First-principles data

When TlC3H2Se in No. 2 is calculated with r2SCAN, the elastic tensor component C11 is 30.6 GPa, the elastic tensor component C12 is 9.0 GPa, the elastic tensor component C13 is 6.8 GPa, the elastic tensor component C22 is 20.9 GPa, the elastic tensor component C23 is 12.5 GPa and the elastic tensor component C33 is 57.1 GPa.

We ran r2SCAN on Pd3(AsO4)2 in No. 2 and found that its elastic tensor component C11 is 107 GPa, its elastic tensor component C12 is 45.6 GPa, its elastic tensor component C13 is 60.1 GPa, its elastic tensor component C22 is 107 GPa, its elastic tensor component C23 is 30.8 GPa and its elastic tensor component C33 is 122 GPa.

We ran r2SCAN on Sr2Mg3In2 in C2/m and found that its elastic tensor component C11 is 61.9 GPa, its elastic tensor component C12 is 19.9 GPa, its elastic tensor component C13 is 16.1 GPa, its elastic tensor component C22 is 68.1 GPa, its elastic tensor component C23 is 23.2 GPa and its elastic tensor component C33 is 51.0 GPa.

We ran r²SCAN+rVV10 on C9H16O5S in No. 4 and found that its elastic tensor component C46 is -1.5 GPa.